Q: What does hybrid DFT (HSE06) give for Na2CdGe2S6 (Cc)?
A: The volume of the conventional unit cell (44 atoms) is 1082 Å³.

Task: estimate the DFT (PBEsol) result for Mg3Mn3Se4Te2 (P3m1) (remark: not the ground state).
Answer: unit-cell volume 328.0 Å³ and number of formula units Z 1

Task: estimate the DFT (PBEsol) result for UCu2As2 (P-3m1).
Answer: volume of the conventional unit cell (5 atoms) 89.73 Å³ and volume per atom 17.95 Å³

Q: What does DFT (r2SCAN) give for RhCmO3 (Pnma)?
A: The cell volume V is 241.0 Å³, the number of atoms in the cell is 20 and the volume per atom is 12.05 Å³.

Q: What does rev-vdW-DF2 give for Sn2ScTaO6 (Pmm2)?
A: The cell volume (Z = 1) is 137.7 Å³.

Q: What does SCAN give for Li5PS (P4/mmm)?
A: The unit-cell volume (Z = 1) is 98.50 Å³ and the volume per atom is 14.07 Å³.

Q: What does DFT (PBE) give for ordered Cd0.25Hg0.25Zn0.5S (P3m1)?
A: The unit-cell volume (8 atoms) is 185.4 Å³.

Q: What does MACE-MPA-0 (machine-learned potential) give for Zr3Ta3Al2C4 (P3m1)?
A: The volume of the unit cell (Z = 1) is 173.0 Å³ and the volume per atom is 14.42 Å³.

Q: What does MACE-MPA-0 (machine-learned potential) give for ordered Sc0.25In0.5Al0.25N (R3m)?
A: The unit-cell volume (hexagonal axes) is 276.0 Å³ and the number of atoms in the cell is 24.

Q: What does DFT (LDA) give for NaCl-type ScP?
A: The volume of the conventional unit cell is 141.0 Å³ and the number of atoms in the cell is 8.

Task: estimate the DFT (PBEsol) result for MgAg2SiTeSe3 (P1).
Answer: conventional cell volume 206.3 Å³ and number of atoms in the cell 8

Task: estimate the BEEF-vdW result for Sc6As2Se3S (C2).
Answer: unit-cell volume 488.9 Å³, number of formula units Z 2 and volume per atom 20.37 Å³

Q: What does SevenNet-l3i5 (machine-learned potential) give for TiPt6Zn (P4/mmm)?
A: The volume of the conventional unit cell is 122.7 Å³ and the number of formula units Z is 1.

Task: estimate the DFT (PBEsol) result for Ta2W3CN4 (P3m1).
Answer: conventional cell volume 103.2 Å³ and number of atoms in the cell 10

Q: What does r²SCAN+U give for ZnCoMnF6 (P-31c)?
A: The volume of the unit cell (18 atoms) is 216.0 Å³.

Q: What does PET-MAD-S 1.6+D3(BJ) (machine-learned potential) give for Ti3SiO8 (P2/m)?
A: The volume of the unit cell (12 atoms) is 115.8 Å³.

Q: What does r²SCAN+U give for LiFe2O3 (C2/m)?
A: The volume of the unit cell (Z = 4) is 222.0 Å³ and the volume per atom is 9.250 Å³.

Task: estimate the PBE0 result for hexagonal close-packed Ru.
Answer: cell volume V (2 atoms) 26.40 Å³

Q: What does DFT (PBEsol) give for ordered In1.5Ga0.5S2Te (Cm)?
A: The volume of the unit cell is 569.5 Å³, the number of atoms in the cell is 20 and the volume per atom is 28.47 Å³.

Task: estimate the optB86b-vdW result for β-GaS.
Answer: cell volume (8 atoms) 175.0 Å³

Task: estimate the DFT (r2SCAN) result for CuTa2O6 (P4_2/mnm).
Answer: unit cell volume 205.9 Å³, number of formula units Z 2 and volume per atom 11.44 Å³

Q: What does DFT (LDA) give for ZrPb (I4_1/amd)?
A: The conventional cell volume is 180.3 Å³ and the number of formula units Z is 4.

Task: estimate the vdW-DF result for LaAuSe2 (Pnnm).
Answer: cell volume 243.5 Å³ and number of formula units Z 2

Task: estimate the GFN1-xTB (tight binding) result for In4GaP4Bi (Imm2).
Answer: cell volume V 560.2 Å³ and number of formula units Z 2

Q: What does Stillinger-Weber (force field) give for Cd4Zn2Te3S3 (C2)?
A: The unit cell volume (Z = 2) is 657.5 Å³.

Q: What does DFT (r2SCAN) give for Ti2IrN (R-3m)?
A: The volume of the unit cell (hexagonal axes, Z = 3) is 148.0 Å³ and the volume per atom is 12.33 Å³.

Q: What does WC give for NaLiHfF6 (P312)?
A: The volume of the conventional unit cell (Z = 1) is 113.6 Å³ and the volume per atom is 12.62 Å³.

Task: estimate the r²SCAN+rVV10 result for Mn2Sc2S5 (C2/m).
Answer: unit cell volume (36 atoms) 699.1 Å³

Q: What does PET-OMAD-S (machine-learned potential) give for Al2B3N4Sb (Imm2)?
A: The volume of the conventional unit cell is 210.3 Å³ and the number of formula units Z is 2.

Task: estimate the DFT (r2SCAN) result for Al (P-3m1).
Answer: unit cell volume 1188 Å³, number of atoms in the cell 73 and volume per atom 16.27 Å³

Q: What does hybrid DFT (HSE06) give for SrMg5Se6 (C2/m)?
A: The volume of the unit cell is 529.3 Å³ and the number of formula units Z is 2.

Q: What does mBEEF give for Nb4MoC2N3 (P-6m2)?
A: The unit-cell volume (10 atoms) is 107.1 Å³ and the volume per atom is 10.71 Å³.